DFT results

K2Cs2OI2 (space group I4/mmm, #139) / SevenNet-l3i5 (machine-learned potential) / lowest optical phonon at the zone centre (negative if imaginary): 27.67 cm⁻¹
ordered CdSe0.25Te0.75 (space group P4/mmm, #123) / HSE06 / calculated band gap: 0.00 eV
GaZn2Sc (space group P4/mmm, #123) / r2SCAN / formation energy: -0.40 eV/atom
SnP3O9 (space group P312, #149), conduction-band electrons / r2SCAN + SOC / Seebeck coefficient at 900 K (doping 1e+18 per cm³): -650 μV/K / Seebeck coefficient at 900 K (doping 1e+19 per cm³): -452 μV/K / Seebeck coefficient at 900 K (doping 1e+20 per cm³): -254 μV/K / Seebeck coefficient at 900 K (doping 1e+21 per cm³): -58 μV/K
SnPd3Te (space group Pmmn, #59) / r2SCAN+rVV10 / electrons per atom (filled shells, Pd 4d): 9.3 / band centre from the Fermi level (filled shells, Pd 4d): -3.04 eV / electrons per atom (filled shells, Sn 5s): 1.4 / band centre from the Fermi level (filled shells, Sn 5s): -7.74 eV / electrons per atom (filled shells, Sn 5p): 2.5 / band centre from the Fermi level (filled shells, Sn 5p): -3.82 eV
cubic YN(100) covered by tetragonal NbP(001) / r2SCAN+rVV10 / shortest distance across: 2.12 Å
YZnPO (space group R-3m), Li on Zn's site, in the growth that favours it most / r2SCAN with HSE06 band edges / formation energy with Fermi level in mid gap: -0.27 eV
Gd2CaPo4 (space group P2/m, #10) / r2SCAN+rVV10 / Curie Weiss temperature: -6.7 K
wurtzite CdTe, hole transport / r2SCAN + SOC (remark: The undoped crystal's own electrons and holes change the coefficient by 10 μV/K or more up to 10¹⁸ per cm³ at 900 K, and the second set's often at heavier doping and lower temperature too. Those values hang on the gap, and on giving electrons and holes the same relaxation time. r2SCAN usually makes a gap too narrow. HSE06 gives these bands a gap of 1.32 eV) / Seebeck coefficient at 900 K (doping 1e+18 per cm³): 617 μV/K / Seebeck coefficient at 900 K (doping 1e+19 per cm³): 430 μV/K / Seebeck coefficient at 900 K (doping 1e+20 per cm³): 239 μV/K / Seebeck coefficient at 900 K (doping 1e+21 per cm³): 88 μV/K
MoTi2P2 (space group P4/mbm, #127) / r2SCAN / states at the Fermi level: 0.52 per eV per atom
rocksalt MgO, defect pair of substitutional N on the O site and substitutional Li on the Mg site / HSE06 / metastable transition level above valence band (+3/+2): 1.28 eV / metastable transition level below conduction band (+3/+2): 5.26 eV / metastable transition level above valence band (+2/+1): 1.59 eV / metastable transition level below conduction band (+2/+1): 4.96 eV / metastable transition level above valence band (+1/0): 0.88 eV / metastable transition level below conduction band (+1/0): 5.66 eV
La4As2O3S6 (space group Iba2, #45) / r2SCAN / elastic constant (C44): 30.7 GPa / elastic constant (C55): 20.6 GPa / elastic constant (C66): 28.2 GPa